Calculations on interstitial F at the SiO2/Si(110) interface, graded model (1.59×10¹⁴ per cm²) with hybrid DFT (HSE06) (remark: another sort of site lies lower; a nearly equal site gives another shift; an idealized interface; this method failed its lab check) yield an interfacial segregation energy (Si bulk reference) of -1.69 eV and a ΔV_dopant (electron energy, SiO2 − Si) of 0.26 eV.
Calculations on Ga impurity on the In site at the Au(001)/InP(001) interface (1.43×10¹⁴ per cm²) with DFT (r2SCAN) (remark: an idealized interface; this method failed its lab check on Si and Ge) yield an E_seg (relative to bulk InP) of -0.01 eV and a ΔΦBn (doped − undoped) of -0.01 eV.